We ran GFN1-xTB (tight binding) on In4P3As in Amm2 and found that its volume of the unit cell is 430.7 Å³ and its number of formula units Z is 2.
When SrCd5Cl12 in C2/m is calculated with r2SCAN+rVV10, the unit cell volume is 922.0 Å³, the number of formula units Z is 2 and the volume per atom is 25.61 Å³.
We ran DFT-r2SCAN on Ta3Si5Ge in C2 and found that its cell volume V is 264.1 Å³ and its number of formula units Z is 2.
When Hf2B in I4/mcm is calculated with DFT-r2SCAN, the conventional cell volume is 190.1 Å³, the number of formula units Z is 4 and the volume per atom is 15.84 Å³.
When Ta2PtSi2 in Immm is calculated with OFR2, the conventional cell volume (Z = 2) is 149.9 Å³.
We ran DFT-PBEsol on ordered SrPdSb0.5As0.5 in C2/m and found that its volume of the unit cell is 595.4 Å³ and its number of atoms in the cell is 24.
We ran optB88-vdW on palladium (Pd) in R-3m and found that its unit cell volume (hexagonal axes, 9 atoms) is 139.3 Å³.
We ran r2SCAN+rVV10 on ScHf2Sb in I-4 and found that its cell volume V is 717.4 Å³ and its number of formula units Z is 8.
We ran HSE06+D3 on InSbS3 in Cmc21 and found that its volume of the conventional unit cell is 450.6 Å³, its number of formula units Z is 4 and its volume per atom is 22.53 Å³.
When Rb2NaReO5 in I4mm is calculated with DFT-r2SCAN, the unit cell volume is 314.5 Å³ and the number of formula units Z is 2.
When Pb4Nb2O9 in P63/m is calculated with DFT-HSE06, the unit cell volume (Z = 2) is 484.5 Å³.
When carbon dioxide (CO2) in P3121 is calculated with DFT-PBE, the cell volume is 66.22 Å³ and the number of atoms in the cell is 9.
When Co2Pd5TlAs2 in I4/mmm is calculated with DFT-r2SCAN, the cell volume (20 atoms) is 309.2 Å³.
When Hf2Zr3Au3B in P63/mcm is calculated with DFT-PBE, the unit cell volume is 340.6 Å³ and the number of formula units Z is 2.
We ran rMS-RPBEl on Hf2Mg2C in R-3m and found that its unit-cell volume (hexagonal axes) is 299.3 Å³ and its number of atoms in the cell is 15.
We ran DFT-r2SCAN on ZrTa2NbB4 in Pmm2 and found that its volume of the conventional unit cell (8 atoms) is 94.46 Å³.